## calcium nitride fluoride in #227, N vacancy (V_N)
r²SCAN with HSE06 band edges results
zero-phonon line for electron capture in charge state +2: 1.59 eV
reorganization energy for electron capture by the q = +2 defect: 0.64 eV
mean phonon energy E_ph for capture of an electron by the +2 charge state: 47 meV
Huang–Rhys factor S (lower bound, electron capture, q = +2): 13.5
classical electron capture barrier for charge state +2: 0.36 eV
PL band maximum ħω_max for radiative capture of a CBM electron in charge state +2: 0.95 eV

## calcite-type indium orthoborate in #167, Mg substitutional on In (Mg_In)
r²SCAN with HSE06 band edges results
remark: further charges may be stable
zero-phonon line for electron capture in charge state 0: 3.48 eV
reorganization energy for electron capture by the q = 0 defect: 1.17 eV
mean phonon energy E_ph for capture of an electron by the 0 charge state: 88 meV
Huang–Rhys factor S (lower bound, electron capture, q = 0): 13.2
classical electron capture barrier for charge state 0: 1.14 eV
PL band maximum ħω_max for radiative capture of a CBM electron in charge state 0: 2.31 eV

## Mg₄Sb₂O₉ in #165, Si substitutional on Sb (Si_Sb)
r²SCAN with HSE06 band edges results
remark: further charges may be stable
zero-phonon line for electron capture in charge state 0: 2.63 eV
reorganization energy for electron capture by the q = 0 defect: 1.31 eV
mean phonon energy E_ph for capture of an electron by the 0 charge state: 64 meV
Huang–Rhys factor S (lower bound, electron capture, q = 0): 20.5
classical electron capture barrier for charge state 0: 0.34 eV
PL band maximum ħω_max for radiative capture of a CBM electron in charge state 0: 1.32 eV

## Ag₃NbSe₂S₂ in #35, Se vacancy (V_Se)
r²SCAN+rVV10 with HSE06 band edges results
remark: further charges may be stable
ZPL position for hole capture by a center of charge -1: 2.08 eV
E_rel (h⁺ capture at q = -1): 0.18 eV
avg. phonon energy (h⁺ capture at q = -1): 29 meV
PL peak position for radiative hole capture by the -1 charge state: 1.90 eV
emission FWHM at 300 K for hole capture in charge state -1: 0.24 eV

## defect spinel Zn₂Ti₃O₈, F substitutional on O (F_O), site 24e at 0.11 0.14 0.39
r²SCAN with HSE06 band edges results
remark: further charges may be stable
ZPL position for hole capture by a center of charge 0: 3.87 eV
E_rel (h⁺ capture at q = 0): 0.80 eV
avg. phonon energy (h⁺ capture at q = 0): 74 meV
lower limit of the Huang-Rhys parameter for hole capture at q = 0: 10.8
classical barrier ΔE_b for non-radiative hole capture in the 0 charge state: 2.93 eV
PL peak position for radiative hole capture by the 0 charge state: 3.06 eV

## C14H14N12O6Zn in P-1, S on O's site, site 2i at 0.06 0.77 0.06
r²SCAN+rVV10 with HSE06 band edges results
zero-phonon line for electron capture in charge state +1: 3.62 eV
reorganization energy for electron capture by the q = +1 defect: 0.49 eV
mean phonon energy E_ph for capture of an electron by the +1 charge state: 78 meV
PL band maximum ħω_max for radiative capture of a CBM electron in charge state +1: 3.13 eV
full width at half maximum of the emission band at 300 K for electron capture at charge +1: 0.49 eV

## GaAl₂N₃ in #9, Fe substitutional on Ga (Fe_Ga)
r²SCAN with HSE06 band edges results
ZPL position for hole capture by a center of charge -1: 3.61 eV
E_rel (h⁺ capture at q = -1): 0.53 eV
avg. phonon energy (h⁺ capture at q = -1): 83 meV
lower limit of the Huang-Rhys parameter for hole capture at q = -1: 6.4
classical barrier ΔE_b for non-radiative hole capture in the -1 charge state: 4.41 eV
PL peak position for radiative hole capture by the -1 charge state: 3.07 eV

## ordered ZnSe₀.₅S₀.₅ in #156, S vacancy (V_S)
r²SCAN with HSE06 band edges results
ZPL position for hole capture by a center of charge +1: 1.65 eV
avg. phonon energy (h⁺ capture at q = +1): 15 meV
classical barrier ΔE_b for non-radiative hole capture in the +1 charge state: 0.05 eV

## B-Ta2O5 in C2/c, Sb on Ta's site
r²SCAN with HSE06 band edges results
ZPL position for hole capture by a center of charge -2: 3.42 eV
E_rel (h⁺ capture at q = -2): 1.01 eV
avg. phonon energy (h⁺ capture at q = -2): 72 meV
lower limit of the Huang-Rhys parameter for hole capture at q = -2: 13.9
classical barrier ΔE_b for non-radiative hole capture in the -2 charge state: 1.45 eV
PL peak position for radiative hole capture by the -2 charge state: 2.41 eV

## Mg₂HgS₃ in #43, S self-interstitial (Sᵢ)
r²SCAN with HSE06 band edges results
remark: further charges may be stable
zero-phonon line for electron capture in charge state +2: 1.87 eV
classical electron capture barrier for charge state +2: 0.00 eV

## Ti₂O(PO₄)₂ in #2, Nb substitutional on Ti (Nb_Ti), site 2i at 0.28 0.77 0.15
r²SCAN with HSE06 band edges results
remark: further charges may be stable
ZPL position for hole capture by a center of charge 0: 3.91 eV
E_rel (h⁺ capture at q = 0): 0.63 eV
avg. phonon energy (h⁺ capture at q = 0): 110 meV
lower limit of the Huang-Rhys parameter for hole capture at q = 0: 5.8
classical barrier ΔE_b for non-radiative hole capture in the 0 charge state: 4.23 eV
PL peak position for radiative hole capture by the 0 charge state: 3.28 eV

## ordered In₀.₅Ga₀.₅N in #122, Fe substitutional on Ga (Fe_Ga)
r²SCAN with HSE06 band edges results
zero-phonon line for electron capture in charge state +1: 0.86 eV

## Cu₂HfTe₃ in #12, Hf vacancy (V_Hf)
r²SCAN with HSE06 band edges results
remark: further charges may be stable
zero-phonon line for electron capture in charge state 0: 0.36 eV
reorganization energy for electron capture by the q = 0 defect: 0.80 eV
mean phonon energy E_ph for capture of an electron by the 0 charge state: 7 meV
Huang–Rhys factor S (lower bound, electron capture, q = 0): 110.9
classical electron capture barrier for charge state 0: 0.06 eV

## ordered SrSe₀.₂₅S₀.₇₅ in #12, S vacancy (V_S), site 2d at 0 0.5 0.5
r²SCAN+rVV10 with HSE06 band edges results
remark: further charges may be stable
zero-phonon line for electron capture in charge state +2: 1.75 eV
mean phonon energy E_ph for capture of an electron by the +2 charge state: 20 meV

## sapphire (aluminum oxide), Be substitutional on Al (Be_Al)
r²SCAN with HSE06 band edges results
zero-phonon line for electron capture in charge state 0: 5.96 eV
reorganization energy for electron capture by the q = 0 defect: 1.41 eV
mean phonon energy E_ph for capture of an electron by the 0 charge state: 79 meV
Huang–Rhys factor S (lower bound, electron capture, q = 0): 17.8
classical electron capture barrier for charge state 0: 3.66 eV
PL band maximum ħω_max for radiative capture of a CBM electron in charge state 0: 4.55 eV

## BaGeTeO₆ in #188, Sb substitutional on Te (Sb_Te)
r²SCAN with HSE06 band edges results
remark: further charges may be stable
zero-phonon line for electron capture in charge state 0: 3.17 eV
reorganization energy for electron capture by the q = 0 defect: 1.56 eV
mean phonon energy E_ph for capture of an electron by the 0 charge state: 62 meV
Huang–Rhys factor S (lower bound, electron capture, q = 0): 24.9
classical electron capture barrier for charge state 0: 0.42 eV
PL band maximum ħω_max for radiative capture of a CBM electron in charge state 0: 1.61 eV

## magnesium orthosilicate in #36, Li substitutional on Mg (Li_Mg), site 4a at 0 0.36 0.17
r²SCAN with HSE06 band edges results
remark: further charges may be stable
zero-phonon line for electron capture in charge state 0: 5.24 eV
reorganization energy for electron capture by the q = 0 defect: 1.59 eV
mean phonon energy E_ph for capture of an electron by the 0 charge state: 75 meV
Huang–Rhys factor S (lower bound, electron capture, q = 0): 21.3
classical electron capture barrier for charge state 0: 2.11 eV
PL band maximum ħω_max for radiative capture of a CBM electron in charge state 0: 3.66 eV

## Al₂TeSe₂ in #109, Cr substitutional on Al (Cr_Al)
r²SCAN+rVV10 with HSE06 band edges results
zero-phonon line for electron capture in charge state 0: 1.92 eV
reorganization energy for electron capture by the q = 0 defect: 0.35 eV
mean phonon energy E_ph for capture of an electron by the 0 charge state: 30 meV
Huang–Rhys factor S (lower bound, electron capture, q = 0): 11.8
classical electron capture barrier for charge state 0: 1.75 eV
PL band maximum ħω_max for radiative capture of a CBM electron in charge state 0: 1.57 eV

## 6H-BTO, Ba self-interstitial (Baᵢ)
r²SCAN with HSE06 band edges results
remark: The perfect crystal gains by a distortion that a defect or a carrier set off in another calculation, so it is probably unstable at 0 K, and these numbers are for the undistorted form
ZPL position for hole capture by a center of charge +1: 3.03 eV
E_rel (h⁺ capture at q = +1): 0.85 eV
avg. phonon energy (h⁺ capture at q = +1): 75 meV
lower limit of the Huang-Rhys parameter for hole capture at q = +1: 11.3
classical barrier ΔE_b for non-radiative hole capture in the +1 charge state: 1.41 eV
PL peak position for radiative hole capture by the +1 charge state: 2.18 eV